Calculations on La₂GeBr₂ (space group P-3m1, No. 164) with r2SCAN+D3(BJ) yield a unit cell volume (Z = 1) of 166.3 Å³. Calculations on Cs₃Bi₃S₃TeSe₂ (space group Cm, No. 8) with DFT-PBEsol yield a cell volume (24 atoms) of 776.0 Å³. Calculations on Bi₂Th₃Te₅ (space group I-43m, No. 217) with r2SCAN+rVV10 yield a cell volume of 1336 Å³ and a number of formula units Z of 4. With DFT-r2SCAN, we obtain for Sc₃HfP₄ (space group Cmmm, No. 65) a unit cell volume of 295.4 Å³ and a number of atoms in the cell of 16. With r2SCAN+U, we obtain for Li₂Mn₃F₈ (space group P-1, No. 2) a conventional cell volume (Z = 1) of 151.7 Å³ and a volume per atom of 11.67 Å³. Calculations on NaAlS₂ (space group I4₁/amd, No. 141) with SevenNet-l3i5+D3(BJ) (machine-learned potential) yield a unit cell volume (Z = 4) of 280.9 Å³ and a volume per atom of 17.56 Å³. With DFT-r2SCAN, we obtain for Sr₃Mg₂Sn₄ (space group C2/m, No. 12) a volume of the unit cell (18 atoms) of 553.9 Å³. Calculations on Al₄P₃As (space group R3m, No. 160) with DFT-PBE yield a unit-cell volume (hexagonal axes) of 517.4 Å³ and a number of formula units Z of 3. With DFT-PBEsol, we obtain for Y6N5F (space group C2/m) a volume of the unit cell (Z = 2) of 344.2 Å³ and a volume per atom of 14.34 Å³. With HSEsol, we obtain for AuBS₂ (space group Ibam, No. 72) a unit cell volume (Z = 4) of 291.8 Å³. Calculations on Cs₂PdHgCl₆ (space group I4/mmm, No. 139) with DFT-HSE06 yield a cell volume V (20 atoms) of 637.3 Å³. With PET-OMat-S (machine-learned potential), we obtain for Ta₃Ga₄ (space group Immm, No. 71) a conventional cell volume of 231.6 Å³, a number of atoms in the cell of 14 and a volume per atom of 16.54 Å³.